formula, space group, functional, result
Sr4SSe3, Cmmm, r2SCAN, unit-cell volume (16 atoms) 480.5 Å³
antifluorite Be2C, -, "PET-MAD (a learned potential that was trained on r2SCAN), at its own relaxed structure and not DFT's", unit-cell volume (12 atoms) 81.00 Å³